Task: estimate the r2SCAN result for orthorhombic VPSe₃ (space group Cmc2₁).
Answer: net magnetic moment 0.00 μB/formula unit

Task: estimate the PBEsol result for alpha-MoSi₂.
Answer: net magnetic moment 0.00 μB/formula unit

Task: estimate the HSE06 result for tetragonal ZnTl₂SiTe₄ (space group I4̄2m).
Answer: net magnetic moment 0.00 μB/formula unit

Q: What does r2SCAN+rVV10 give for tetragonal zinc beryllium selenide Zn₄Be₁₆Se₁₉ (space group I4̄)?
A: The net magnetic moment is 0.00 μB/formula unit.

Q: What does r2SCAN give for trigonal rubidium magnesium manganese hydride Rb₂MgMnH₆ (space group P3̄m1)?
A: The net magnetic moment is 0.00 μB/formula unit.

Task: estimate the PBEsol result for RuCoCu2 (space group P4/mmm) (remark: another spin order may be lower).
Answer: net magnetic moment 1.91 μB/formula unit

Q: What does HSE06 give for monoclinic copper magnesium indium sulfide Cu₂MgIn₂S₅ (space group C2)?
A: The net magnetic moment is 0.00 μB/formula unit.

Q: What does PBEsol give for cubic intermetallic Ce₃YAg₈In₄ (space group Pm3̄m) (remark: another spin order may be lower)?
A: The net magnetic moment is 1.75 μB/formula unit.

Q: What does r2SCAN+rVV10 give for AgIn16Nb15O48 (space group P1)?
A: The net magnetic moment is 0.00 μB/formula unit.

Task: estimate the PBE result for monoclinic intermetallic MoMn₂Al₈ (space group C2/m) (remark: another spin order may be lower).
Answer: net magnetic moment 2.9 μB/formula unit

Task: estimate the r2SCAN result for rhombohedral cesium yttrium plutonium oxide Cs₃Y₃PuO₈ (space group R3̄m).
Answer: net magnetic moment 4.00 μB/formula unit

Task: estimate the r2SCAN result for AgScMoO5 (space group Pna21).
Answer: net magnetic moment 0.00 μB/formula unit

Task: estimate the r2SCAN+rVV10 result for hexagonal SrHSeI (space group P6₃mc).
Answer: net magnetic moment 0.00 μB/formula unit

Q: What does r2SCAN give for orthorhombic scandium magnesium nitride Sc₂MgN (space group Cmcm) (remark: the magnetic order is undecided)?
A: The net magnetic moment is 0.5 μB/formula unit.

Task: estimate the HSE06 result for Cu2FeSSe2 (space group P3m1) (remark: another spin order may be lower).
Answer: net magnetic moment 1.76 μB/formula unit

Q: What does r2SCAN+rVV10 give for monoclinic Sn₉Si₁₆O₃₀S₂₀ (space group Cm)?
A: The net magnetic moment is 0.00 μB/formula unit.